Simulation summary

Q: What does PET-MAD-S 1.6 (machine-learned potential) give for Mg5Se2Te3 (#160)?
A: The cell volume (hexagonal axes) is 918.5 Å³, the number of atoms in the cell is 30 and the volume per atom is 30.62 Å³.

Q: What does HSE give for Ta5NbC3 (#157)?
A: The unit-cell volume is 123.8 Å³, the number of atoms in the cell is 9 and the volume per atom is 13.76 Å³.

Q: What does HSE give for Pb3SnSTe3 (R3m)?
A: The cell volume V (hexagonal axes, Z = 3) is 764.9 Å³ and the volume per atom is 31.87 Å³.

Q: What does r²SCAN give for Mg3FeH6 (#63)?
A: The unit-cell volume (40 atoms) is 339.6 Å³.

Task: estimate the r²SCAN result for Na2MgSb4O12 (#148).
Answer: unit cell volume (hexagonal axes, Z = 3) 701.1 Å³

Task: estimate the optB86b-vdW result for 3R-NbS2 (#160).
Answer: cell volume V (hexagonal axes, 9 atoms) 173.7 Å³

Task: estimate the r²SCAN result for La4AgAu3Si4 (Imm2).
Answer: volume of the conventional unit cell (24 atoms) 563.0 Å³ and volume per atom 23.46 Å³

Q: What does MS-PBEl give for Ca2CdZnSe4 (#160)?
A: The unit cell volume (hexagonal axes, 24 atoms) is 755.2 Å³.

Task: estimate the r²SCAN result for CuNbO3 (C2/m).
Answer: unit cell volume (40 atoms) 550.3 Å³ and volume per atom 13.76 Å³

Q: What does r²SCAN give for Sr3FeO5 (#123)?
A: The conventional cell volume is 126.5 Å³, the number of atoms in the cell is 9 and the volume per atom is 14.05 Å³.

Q: What does r²SCAN give for Cu4HfO4 (#88)?
A: The unit cell volume (Z = 8) is 862.6 Å³.

Task: estimate the r2SCAN+rVV10 result for BeSbF5 (#1).
Answer: unit cell volume 191.0 Å³ and number of formula units Z 2

Task: estimate the r²SCAN result for LaOs2 (#194).
Answer: unit cell volume 230.0 Å³ and number of atoms in the cell 12

Task: estimate the r2SCAN+rVV10 result for Bi2Mg10Te7 (#44).
Answer: cell volume V (Z = 2) 1250 Å³

Task: estimate the SevenNet-0 (machine-learned potential) result for KReF6 (#225).
Answer: conventional cell volume 753.8 Å³, number of formula units Z 4 and volume per atom 23.56 Å³

Task: estimate the LDA result for PbSnSb2 (R3m).
Answer: cell volume V (hexagonal axes, Z = 3) 347.4 Å³

Q: What does HISS give for quaternary Heusler MnCoNiSn?
A: The unit cell volume is 226.7 Å³ and the number of atoms in the cell is 16.

Task: estimate the r²SCAN result for Hf4N3 (#217).
Answer: conventional cell volume 740.3 Å³ and number of formula units Z 8

Task: estimate the r²SCAN result for Ba2CoRuO6 (#12).
Answer: unit-cell volume (40 atoms) 532.0 Å³

Q: What does r²SCAN give for V2WRe2 (#166)?
A: The unit cell volume (hexagonal axes) is 214.0 Å³ and the number of formula units Z is 3.

Task: estimate the r2SCAN+rVV10 result for CdAlSbS (#160).
Answer: unit cell volume (hexagonal axes, 12 atoms) 324.0 Å³

Task: estimate the LDA result for ScGeS3 (R-3).
Answer: cell volume (hexagonal axes) 611.7 Å³ and number of atoms in the cell 30

Task: estimate the r²SCAN result for Fr3Ca2H7 (#139).
Answer: conventional cell volume (24 atoms) 540.0 Å³

Task: estimate the r²SCAN result for ThTaN3 (R3c).
Answer: conventional cell volume (hexagonal axes, Z = 6) 397.8 Å³

Q: What does GGA-PBE give for SnGe3O8 (#12)?
A: The volume of the unit cell is 249.9 Å³ and the number of formula units Z is 2.

Q: What does r²SCAN give for YScMnNiIr (#139)?
A: The unit cell volume (20 atoms) is 376.4 Å³.

Task: estimate the r²SCAN result for Mg2Cd3Pb4 (P4/nmm).
Answer: unit cell volume 461.3 Å³, number of formula units Z 2 and volume per atom 25.63 Å³

Q: What does HSE give for Cs2SiF2Br2Cl2 (#69)?
A: The unit cell volume is 1134 Å³ and the number of atoms in the cell is 36.

Q: What does r²SCAN give for Pt2TaO6 (#136)?
A: The cell volume (18 atoms) is 206.3 Å³.

Task: estimate the r2SCAN+rVV10 result for AlRuCl7 (P-1).
Answer: unit cell volume (18 atoms) 430.6 Å³

Task: estimate the PET-OMat-S (machine-learned potential) result for 3C-Ag.
Answer: unit cell volume 71.45 Å³, number of atoms in the cell 4 and volume per atom 17.86 Å³

Task: estimate the r²SCAN result for CsNaZn3O4 (#8).
Answer: unit cell volume 255.2 Å³ and number of formula units Z 2